First-principles data

* Y4Ge2N (I4/mmm): r2SCAN ε2^inter(3 eV) 9.4, ε2^inter(5 eV) 9.6
* Bi2AsS2 (100) surface (C2/m), Bi termination above S and As: r²SCAN+rVV10 specific surface energy 0.64 J/m²
* sodium manganese telluride Na2MnTe3 (C2/m): r²SCAN+rVV10 on-site magnetic moment m_Mn 3.71 μ_B
* lanthanum tantalum silicide LaTaSi (P4/nmm): r2SCAN nearest-neighbour bond length d(Ta–Si) 2.69 angstrom, nearest-neighbour bond length d(La–Si) 3.11 angstrom